When C24H20Mn3N10O10 (space group P-1) is calculated with HSE06, the calculated band gap is 2.93 eV.

When orthorhombic barium magnesium phosphide Ba2MgP2 (space group Cmc21, #36) is calculated with HSE06, the calculated band gap is 1.56 eV.

We ran HSE06 on a random solid solution of Y1.467Al2.533C3 (space group R-3m, #166) (remark: The cell didn't keep the structure that is given, since its atoms moved up to 1.5 Å from their sites, so its values are those of a distorted form) and found that its calculated band gap is 1.26 eV.

We ran vdW-DF3-opt1 on tetragonal V-Mo compound V3Mo2 (space group I4/mmm, #139) and found that its calculated band gap is 0.00 eV.

We ran TASK on Cs2PoBrCl5 (space group I4mm) (+2% biaxial strain in the (100) plane) and found that its calculated band gap is 4.19 eV.

When monoclinic cesium barium copper fluoride CsBaCuF6 (space group C2/m, #12) is calculated with HSE06, the calculated band gap is 3.06 eV.

When triclinic lead manganese neptunium oxide PbMnNpO5 (space group P-1, #2) is calculated with HSE06, the calculated band gap is 2.51 eV.

When tetragonal mercury indium chloride HgInCl (space group I4/mmm, #139) is calculated with HSE06, the calculated band gap is 0.00 eV.

We ran AM05 on orthorhombic barium lutetium silver sulfide BaLuAgS3 (space group Cmcm, #63) (+1% biaxial strain in the (001) plane) and found that its calculated band gap is 1.57 eV.

We ran HSE06 on the (101) surface of tetragonal lanthanum silver fluoride LaAgF4 (space group P4/mmm, #123) (9.9 Å film) and found that its calculated band gap is 4.78 eV.

When orthorhombic calcium zinc phosphide Ca2ZnP2 (space group Cmc21, #36) is calculated with r²SCAN, the calculated band gap is 1.30 eV.

We ran HSE06 on CrPt9Sb2 (space group P4/mmm) and found that its calculated band gap is 0.00 eV.

We ran r²SCAN on tetragonal Ti-Ni compound Ti3Ni (space group P4/mmm, #123) (on the lattice of Zr3Ni) and found that its calculated band gap is 0.00 eV.

When the (010) surface of monoclinic BaN6 (barium azide) (space group P21/m, #11) (6.5 Å film) is calculated with HISS, the calculated band gap is 5.41 eV.

We ran LDA (VWN) on orthorhombic indium gallium aluminum phosphide InGaAl2P4 (space group Amm2, #38) and found that its calculated band gap is 1.21 eV.

When tetragonal barium calcium sulfide Ba3CaS4 (space group P4/mmm, #123) is calculated with GW (G0W0@r2SCAN), the calculated band gap is 3.58 eV.

We ran HSE06 on α-BaTiP2O8 and found that its calculated band gap is 4.45 eV. In the lab, BaTiP2O8 (phase not stated) shows a band gap of 3.8 eV (298 K).

We ran HSE06 on monoclinic potassium sodium neptunium oxide K2Na2NpO4 (space group C2/m, #12) and found that its calculated band gap is 1.90 eV.

When triclinic Cs7Ca4N45 (space group P-1, #2) is calculated with HSE06, the calculated band gap is 5.29 eV.

When trigonal CuCeSbH (space group P3m1, #156) is calculated with HSE06, the calculated band gap is 0.98 eV.

We ran r2SCAN+rVV10 on monoclinic potassium silver magnesium sulfide KAgMgS2 (space group P2/c, #13) and found that its calculated band gap is 2.61 eV.

When rhombohedral beryllium mercury zinc telluride BeHg2ZnTe4 (space group R3m, #160) (+2.4% biaxial strain in the (10-10) plane, other dimensions held) is calculated with HSE06, the calculated band gap is 0.60 eV.

When SrIn2P2 (space group P63/mmc) is calculated with HSE06, the calculated band gap is 1.02 eV.

When hexagonal zirconium molybdenum carbide Zr2MoC2 (space group P-6m2, #187) is calculated with HSE06, the calculated band gap is 0.00 eV.